Simulation summary

crystal	space group	system	theory	r2SCAN Boltzmann-transport lattice thermal conductivity κ_l along the best-conducting direction at room temperature [W m-1 K-1]	isotopically pure average lattice thermal conductivity at room temperature (r2SCAN, BTE) [W m-1 K-1]	four-phonon contribution to the total scattering rate of heat-carrying phonons at room temperature (BTE, r2SCAN) [%]	phonon mean free path at 50% cumulative lattice thermal conductivity at room temperature (BTE, r2SCAN) [nm]	lattice thermal conductivity along the a axis at room temperature from the Boltzmann transport equation with r2SCAN [W m-1 K-1]	b-axis lattice thermal conductivity at room temperature from the Boltzmann transport equation with r2SCAN [W m-1 K-1]
hexagonal LaSbSiO6	P6_322, #182	temperature: 300	r²SCAN	11.51	11.13	2.5	50.9	11.51	11.51